| crystal | theory | remark | result |
|---|---|---|---|
| I4_1/amd TaBO4(110)/Pnma MoO3(100) | r²SCAN+rVV10 | - | ideal work of separation (W_sep) 0.189 J m⁻²; shortest film–substrate distance 2.74 Å; interface dipole barrier 0.0563 eV |
| I41/a ZrGeO4(001) on Pnma NdBO3(101) | r²SCAN+rVV10 | - | ideal work of separation (W_sep) 1.41 J m⁻²; shortest film–substrate distance 1.59 Å; interface dipole barrier 1.50 eV |
| R-3m NaN3(11-20)/P6_3/mmc WS2(0001) | r²SCAN+rVV10 | - | ideal work of separation (W_sep) 0.234 J m⁻²; shortest film–substrate distance 3.09 Å; interface dipole barrier 0.0910 eV |
| P63/mmc LiO(10-12) on Pnma Mg2SiO4(100) | r²SCAN+rVV10 | - | ideal work of separation (W_sep) 1.60 J m⁻²; shortest film–substrate distance 1.90 Å; interface dipole barrier 1.20 eV |
| P6_3/mmc Zn(10-10)/Pnma YScO3(110) | r²SCAN+rVV10 | this method failed a lab check: work of separation | ideal work of separation (W_sep) 1.10 J m⁻² |
| Fm-3m TiN(100)/P-3m1 Mg3Sb2(0001) | r²SCAN+rVV10 | this method failed a lab check: work of separation | ideal work of separation (W_sep) 0.871 J m⁻² |
| Pm-3m NbRh3(100)/R-3m TlBiS2(10-14) | r²SCAN+rVV10 | this method failed a lab check: work of separation | ideal work of separation (W_sep) 2.82 J m⁻² |
| Fm-3m Cu(100)/Pm-3m RbGeI3(100) | r²SCAN+rVV10 | this method failed a lab check: work of separation | ideal work of separation (W_sep) 1.03 J m⁻² |
| Im-3m Mo(110)/P4_2/nmc ZrO2(100) | r²SCAN+rVV10 | this method failed a lab check: work of separation | ideal work of separation (W_sep) 1.96 J m⁻² |
| R-3m Bi(01-12)/Cmcm CaSO4(001) | r²SCAN+rVV10 | this method failed a lab check: work of separation | ideal work of separation (W_sep) 0.257 J m⁻² |
| Ca(001) on TiC(001) (rock salt structure) | r²SCAN+rVV10 | - | separation work 1.47 J m⁻²; min(W_sep, 2γ_metal) 1.10 J m⁻²; wetting angle θ 0 degrees; separation between the metal and substrate slabs 2.41 Å |
| F-43m CdS(110)/R-3m Sr2NI(10-14) | r²SCAN+rVV10 | - | ideal work of separation (W_sep) 0.69 J m⁻²; shortest film–substrate distance 2.29 Å; interface dipole barrier 1.42 eV |